Calculated properties

| crystal | system | theory | remark | transition level above valence band (+2/+1) [eV] | transition level below conduction band (+2/+1) [eV] | transition level above valence band (+1/0) [eV] | transition level below conduction band (+1/0) [eV] | transition level above valence band (0/-1) [eV] | transition level below conduction band (0/-1) [eV] |
|---|---|---|---|---|---|---|---|---|---|
| a-La₂Si₂O₇ | substitutional S on the O site, mean value for the sites sampled | HSE06 hybrid DFT | this method failed its lab check; a learned potential made the glass | 2.47 | 3.37 | 1.31 | 4.53 | 5.57 | 0.27 |